Computed values

Within DFT (r2SCAN), La3Rh2Ge3 in #63 is found to have a zz component of the Rh electric-field-gradient tensor in its principal axis system of 7.92 ×10²¹ V/m² and an EFG asymmetry parameter η at the Rh site of 0.26.

CsMgScTe3 in #63 was studied in r²SCAN+rVV10, where its zz component of the Cs electric-field-gradient tensor in its principal axis system equals 4.62 ×10²¹ V/m², its EFG asymmetry parameter η at the Cs site equals 0.07, its Cs quadrupolar coupling constant C_Q (absolute value) equals 0.383 MHz, its highest NQR transition frequency for Cs equals 0.082 MHz, its zz component of the Mg electric-field-gradient tensor in its principal axis system equals -0.67 ×10²¹ V/m² and its EFG asymmetry parameter η at the Mg site equals 0.28.